Simulation summary

We ran r²SCAN on amorphous SiO2/largely crystalline HfO2 with an oxide layer whose cations are 75% U and 25% Yb (remark: a learned potential made the glass) and found that its ΔVT is -0.079 V, its thickness increase is 3.647 Å and its relative energy per cation (crystalline oxide = 0) is 0.291 eV. We ran r²SCAN on amorphous SiO2/largely crystalline HfO2 with an oxide layer of 75% Pb and 25% Sm (remark: a learned potential made the glass) and found that its ΔVT is -0.701 V, its thickness increase is 3.064 Å and its relative energy per cation (crystalline oxide = 0) is -0.388 eV. We ran r²SCAN on amorphous SiO2/largely crystalline HfO2 with an oxide layer whose cations are 50% Be and 50% Sn (remark: a learned potential made the glass) and found that its ΔVT is -0.002 V, its thickness increase is 1.899 Å and its relative energy per cation (crystalline oxide = 0) is 0.676 eV. We ran r²SCAN on amorphous SiO2/largely crystalline HfO2 with an oxide layer whose cations are 50% Sr and 50% V (remark: a learned potential made the glass) and found that its ΔVT is -0.648 V, its thickness increase is 3.030 Å and its relative energy per cation (crystalline oxide = 0) is -0.946 eV.